Computed values

With r2SCAN and HSE06, we obtain for O6 P1 Sr3 (Cmc2_1) a single-crystal elastic constant C44 of 38.3 GPa, a single-crystal elastic constant C55 of 40.3 GPa and a single-crystal elastic constant C66 of 15.6 GPa.
Calculations on Ag5 Sr5 Zn2 (C2/m) with r2SCAN yield a single-crystal elastic constant C46 of -2.9 GPa.
With r2SCAN, we obtain for Fe1 Mn1 Nb1 (Imma) a single-crystal elastic constant C44 of 102 GPa, a single-crystal elastic constant C55 of 103 GPa and a single-crystal elastic constant C66 of 83.8 GPa.
Calculations on Ga3 Zn7 (C2/m) with r2SCAN yield a single-crystal elastic constant C11 of 68.4 GPa, a single-crystal elastic constant C12 of 59.5 GPa, a single-crystal elastic constant C13 of 57.0 GPa, a single-crystal elastic constant C22 of 102 GPa, a single-crystal elastic constant C23 of 38.8 GPa and a single-crystal elastic constant C33 of 231 GPa.
Calculations on Al4 Cu3 Mn1 (P4/mmm) with r2SCAN yield a single-crystal elastic constant C11 of 183 GPa, a single-crystal elastic constant C12 of 91.6 GPa, a single-crystal elastic constant C13 of 122 GPa, a single-crystal elastic constant C33 of 134 GPa, a single-crystal elastic constant C44 of 109 GPa and a single-crystal elastic constant C66 of 95.6 GPa.
With r2SCAN, we obtain for Co2 Ni5 Pt5 (C2/m) a single-crystal elastic constant C46 of -2.8 GPa.
Calculations on cubic ZnIn2S4 (Fd-3m) with r2SCAN yield a single-crystal elastic constant C11 of 105 GPa, a single-crystal elastic constant C12 of 65.2 GPa and a single-crystal elastic constant C44 of 46.2 GPa.
With r2SCAN, we obtain for Ga3 Nb2 Zr3 (P6_3/mcm) a single-crystal elastic constant C11 of 254 GPa, a single-crystal elastic constant C12 of 97.0 GPa, a single-crystal elastic constant C13 of 71.8 GPa, a single-crystal elastic constant C33 of 242 GPa and a single-crystal elastic constant C44 of 78.4 GPa.
With r2SCAN, we obtain for lithium tetrahydroborate (Pnma) a single-crystal elastic constant C11 of 15.3 GPa, a single-crystal elastic constant C12 of 7.2 GPa, a single-crystal elastic constant C13 of 14.9 GPa, a single-crystal elastic constant C22 of 36.0 GPa, a single-crystal elastic constant C23 of 13.1 GPa and a single-crystal elastic constant C33 of 29.9 GPa.
Calculations on Al4 Au2 Ge1 La1 (P4/nmm) with r2SCAN yield a single-crystal elastic constant C11 of 162 GPa, a single-crystal elastic constant C12 of 76.9 GPa, a single-crystal elastic constant C13 of 76.0 GPa, a single-crystal elastic constant C33 of 167 GPa, a single-crystal elastic constant C44 of 65.8 GPa and a single-crystal elastic constant C66 of 71.9 GPa.
With r2SCAN, we obtain for Ag1 La1 O2 (P6_3/mmc) a single-crystal elastic constant C11 of 150 GPa, a single-crystal elastic constant C12 of 63.9 GPa, a single-crystal elastic constant C13 of 69.7 GPa, a single-crystal elastic constant C33 of 192 GPa and a single-crystal elastic constant C44 of 7.6 GPa.
Calculations on I6 K2 O18 Zr1 (R-3) with r2SCAN yield a single-crystal elastic constant C11 of 63.1 GPa, a single-crystal elastic constant C12 of 15.7 GPa, a single-crystal elastic constant C13 of 8.7 GPa, a single-crystal elastic constant C33 of 52.8 GPa, a single-crystal elastic constant C44 of 21.0 GPa and a single-crystal elastic constant C14 of -0.4 GPa.
With r2SCAN, we obtain for La4Al6O15 (C2/c) a single-crystal elastic constant C44 of 42.8 GPa, a single-crystal elastic constant C55 of 28.8 GPa, a single-crystal elastic constant C66 of 41.7 GPa, a single-crystal elastic constant C15 of -8.6 GPa, a single-crystal elastic constant C25 of -9.3 GPa and a single-crystal elastic constant C35 of -17.7 GPa.
With r2SCAN+rVV10, we obtain for S3 Sb3 Se1 (P-1) a single-crystal elastic constant C24 of -4.4 GPa, a single-crystal elastic constant C25 of -1.6 GPa, a single-crystal elastic constant C26 of 3.2 GPa, a single-crystal elastic constant C34 of -3.0 GPa, a single-crystal elastic constant C35 of -2.2 GPa and a single-crystal elastic constant C36 of 5.1 GPa.
With r2SCAN, we obtain for Ir1 Mo1 Nb14 (P4/mmm) a single-crystal elastic constant C11 of 307 GPa, a single-crystal elastic constant C12 of 139 GPa, a single-crystal elastic constant C13 of 138 GPa, a single-crystal elastic constant C33 of 298 GPa, a single-crystal elastic constant C44 of 42.4 GPa and a single-crystal elastic constant C66 of 37.5 GPa.
With r2SCAN+U, we obtain for Fe2 Ni1 O9 Sr3 (P-3m1) a single-crystal elastic constant C11 of 280 GPa, a single-crystal elastic constant C12 of 88.3 GPa, a single-crystal elastic constant C13 of 80.6 GPa, a single-crystal elastic constant C33 of 282 GPa, a single-crystal elastic constant C44 of 90.7 GPa and a single-crystal elastic constant C14 of 8.3 GPa.
With r2SCAN+rVV10, we obtain for Cu1 Sc1 Te2 (P2/m) a single-crystal elastic constant C44 of 31.9 GPa, a single-crystal elastic constant C55 of 22.4 GPa, a single-crystal elastic constant C66 of 26.8 GPa, a single-crystal elastic constant C15 of 4.6 GPa, a single-crystal elastic constant C25 of 8.8 GPa and a single-crystal elastic constant C35 of -4.9 GPa.
Calculations on stannite-type copper manganese tin sulfide with r2SCAN yield a single-crystal elastic constant C11 of 92.4 GPa, a single-crystal elastic constant C12 of 64.9 GPa, a single-crystal elastic constant C13 of 60.8 GPa, a single-crystal elastic constant C33 of 94.1 GPa, a single-crystal elastic constant C44 of 34.5 GPa and a single-crystal elastic constant C66 of 39.7 GPa.
With r2SCAN, we obtain for wurtzite beryllium selenide a single-crystal elastic constant C11 of 161 GPa, a single-crystal elastic constant C12 of 46.1 GPa, a single-crystal elastic constant C13 of 29.4 GPa, a single-crystal elastic constant C33 of 185 GPa and a single-crystal elastic constant C44 of 47.1 GPa.
Calculations on Mo4 Ta2 Ti1 W2 (C2/m) with r2SCAN yield a single-crystal elastic constant C46 of 0.3 GPa.
Calculations on C5H4LiNO3S (P-1) with r2SCAN+rVV10 yield a single-crystal elastic constant C44 of 8.5 GPa, a single-crystal elastic constant C55 of 8.7 GPa, a single-crystal elastic constant C66 of 9.8 GPa, a single-crystal elastic constant C14 of 2.1 GPa, a single-crystal elastic constant C15 of -5.3 GPa and a single-crystal elastic constant C16 of -3.4 GPa.
Calculations on Ta5Nb4W (P4/mmm) with r2SCAN yield a single-crystal elastic constant C11 of 282 GPa, a single-crystal elastic constant C12 of 161 GPa, a single-crystal elastic constant C13 of 156 GPa, a single-crystal elastic constant C33 of 278 GPa, a single-crystal elastic constant C44 of 48.4 GPa and a single-crystal elastic constant C66 of 41.9 GPa.
Calculations on Ag1 O4 Te1 (Cccm) with r2SCAN yield a single-crystal elastic constant C11 of 81.3 GPa, a single-crystal elastic constant C12 of 59.4 GPa, a single-crystal elastic constant C13 of 41.5 GPa, a single-crystal elastic constant C22 of 136 GPa, a single-crystal elastic constant C23 of 65.3 GPa and a single-crystal elastic constant C33 of 311 GPa.
Calculations on Al1 Ni2 Tb2 (Immm) with r2SCAN yield a single-crystal elastic constant C11 of 160 GPa, a single-crystal elastic constant C12 of 65.5 GPa, a single-crystal elastic constant C13 of 82.7 GPa, a single-crystal elastic constant C22 of 162 GPa, a single-crystal elastic constant C23 of 57.7 GPa and a single-crystal elastic constant C33 of 138 GPa.